Computed values

We ran rev-vdW-DF2 on monoclinic AlIBr₄ [C2/m] and found that its cell volume is 890.9 Å³ and its number of formula units Z is 4.
We ran MACE-MPA-0 (machine-learned potential) on tetragonal TiPt₅P [P4/mmm] and found that its cell volume V (7 atoms) is 108.0 Å³.